Computed values

- Sc4Sb3Se (Cmmm): DFT-PBEsol Debye temperature derived from elastic moduli 322.5 K
- BaLaZnNbO6 (P1): DFT-r2SCAN (remark: signs depend on the cell's orientation) 13 component of the linear electro-optic tensor r 2.89 pm/V, 12 component of the linear electro-optic tensor r -2.76 pm/V, 21 component of the linear electro-optic tensor r 2.71 pm/V, 63 component of the linear electro-optic tensor r -1.31 pm/V, 52 component of the linear electro-optic tensor r -1.10 pm/V, 31 component of the linear electro-optic tensor r -1.05 pm/V
- Ca2MgPt2 (Immm): DFT-r2SCAN Mg quadrupolar coupling constant CQ (absolute value) 14.0 MHz, highest NQR transition frequency for Mg 3.85 MHz
- Ni3Cu2Ge (Cmmm): DFT-r2SCAN average Ni Bader charge -0.08 e, average Cu Bader charge 0.04 e, average Ge Bader charge 0.16 e
- B2 VRu: DFT-r2SCAN per-axis rms displacement of V atoms from equilibrium at 0 K 0.044 Å, per-axis rms displacement of Ru atoms from equilibrium at 0 K 0.037 Å
- BiIn2IrO8 (Cmmm): DFT-r2SCAN frequency of the highest phonon mode 754 cm^-1, DOS-weighted average phonon frequency ωav 349 cm^-1, Debye temperature from the mean phonon frequency 670 K, widest phononic band gap 52 cm^-1, ZPVE 65.0 meV/atom, cv at 298 K 0.303 kJ/(kg K)
- diplatinum silicide (Pt2Si) (P63/mmc): DFT-r2SCAN lattice parameter a 4.037 Å, c lattice constant 6.372 Å, D_calc 15.45 g/cc, avg. NN distance rNN 2.495 Å [measured: Pt2Si (α, ZrH2 type, I4/mmm): density = 15.196 g/cm³ (at 34 at.% Si, X-ray density)]
- hexagonal Sb2Te (P-3m1), wavelength: 633, thickness: 10: r2SCAN+rVV10 optical reflectivity at a wavelength of 633 nm 72 %, LSPR quality factor −ε′/ε″ (λ = 633 nm) 0.22, CIELAB lightness 88, a* (+ red, − green) 1, CIE 1976 colour parameter b* -3, CIE 1976 a,b chroma 4
- 1T-stannic selenide (P-3m1), +1.5% isotropic strain within the (10-10) plane: r2SCAN+D3(BJ) electron band mass 0.35 m_e [measured: SnSe2 (P-3m1): electron mass = 0.4 m_e (single crystal, effective mass, n-type, uncertainty 0.2)]
- CuInGaO4 (P21/m): DFT-r2SCAN D_calc 6.42 g/cc, decomposition energy (negative if stable) 28 meV/atom, cohesive energy Ec 4.53 eV per atom
- Cu2Ga2SO3 (Cm): DFT-PBEsol frequency of the lowest Γ-point optical mode (negative values denote imaginary frequencies) 70.08 cm^-1
- Ba2Ta2O7 (Imma): DFT-r2SCAN hole eff. mass (c direction) 1.7 m_e, hole effective mass along the b axis 1.8 m_e, hole effective mass along [100] 5.1 m_e
- BaZnFeF7 (P21/c): r2SCAN+U shear modulus 29.6 GPa, elastic modulus (E) 77.0 GPa, Poisson's ratio 0.30, D_calc 4.93 g/cc, bulk modulus of elasticity 64.6 GPa, A^U 0.44
- ZrTiN2 (R-3m), (10-11) slab, terminated by a half layer of Zr over N: DFT-r2SCAN surface energy 2.4 J/m2
- MgZnSeS (R3m), Li_Zn: r2SCAN with HSE06 band edges (remark: further charges may be stable) unpaired-electron count n_unp at a net charge of 0 1, unpaired-electron count n_unp at a net charge of -1 0.00
- LaCeAl2O6 (P4/mmm): r2SCAN+U magnetic moment per atom 0.1 μB/atom
- cubic perovskite strontium ferrate(IV) (Pm-3m), +3% isotropic strain within the (110) plane: DFT-HSE06 frequency of the lowest Γ-point optical mode (negative values denote imaginary frequencies) 121.0 cm^-1
- KAg3O2 (Ibam): DFT-r2SCAN E_f -0.5 eV per atom
- Sn2SiS4 (P21/c), conduction-band electrons: HSE06+SOC thermoelectric power (TEP) at 300 K with doping of 1e+18 per cubic centimetre -574 uV/K, thermoelectric power (TEP) at 300 K with doping of 1e+19 per cubic centimetre -376 uV/K, thermoelectric power (TEP) at 300 K with doping of 1e+20 per cubic centimetre -187 uV/K, thermoelectric power (TEP) at 300 K with doping of 1e+21 per cubic centimetre -55 uV/K
- ZrNiRhPt (Pmmm): DFT-r2SCAN μ_Zr -0.07 μB, μ_Ni 0.52 μB, μ_Rh 0.20 μB, μ_Pt 0.10 μB
- BiIr2O7 (P21/c): r2SCAN+rVV10 cell volume per atom 12 Å^3/atom
- RbMnPu2Se4 (Cmcm): r2SCAN+rVV10 N(EF) with SOC 0.89 per eV per atom
- Pd2ZrSb (P63/mmc): DFT-r2SCAN N(EF) with SOC 0.59 per eV per atom
- SrAg2In2 (I4/mmm): DFT-r2SCAN imaginary part of the interband dielectric function at 0.5 eV 37, imaginary part of the interband dielectric function at 0.75 eV 24, imaginary part of the interband dielectric function at 1 eV 34, imaginary part of the interband dielectric function at 1.25 eV 33, imaginary part of the interband dielectric function at 1.5 eV 22, imaginary part of the interband dielectric function at 2 eV 8.0
- Cs3Sn4Cl12 (Im-3m): r2SCAN+rVV10 electric field gradient Vzz at Cl 13.9 ×10²¹ V/m², (Vxx − Vyy)/Vzz at the Cl site 0.09, Cl quadrupolar coupling constant CQ (absolute value) 27.4 MHz, highest NQR transition frequency for Cl 13.7 MHz
- La2IrAg (P21/m): DFT-r2SCAN single-crystal elastic constant C46 0.0 GPa
- MgPd2Ag (P4/mmm): DFT (LDA) cell volume per atom 15 Å^3/atom
- SrCaZnSb2 (Cmc21): HSE06+SOC intrinsic electrical conductivity divided by the relaxation time at 300 K 0.00035 ×10¹⁸ per Ω m s, intrinsic electrical conductivity divided by the relaxation time at 600 K 0.053 ×10¹⁸ per Ω m s, intrinsic electrical conductivity divided by the relaxation time at 900 K 0.37 ×10¹⁸ per Ω m s
- B5AlP4As2 (P3m1): PET-MAD-S 1.6 (machine-learned potential) frequency of the lowest Γ-point optical mode (negative values denote imaginary frequencies) 80.59 cm^-1
- beta-SrCN2 (R-3m): DFT-HSE06 calculated band-gap energy 4.4 eV
- Y3Mg3PdAu2 (P-62m): DFT-r2SCAN E_f -0.7 eV per atom
- Cs2KGdCl6 (Fm-3m): r2SCAN+rVV10 shifted to the HSE06 gap optical absorption edge at 10 μm⁻¹ (direct transitions only) 7.64 eV, α at 589 nm (direct transitions only) 0.00 per μm, ideal solar conversion efficiency of a 0.5 micron thick PV cell without phonon-assisted absorption 0.0 %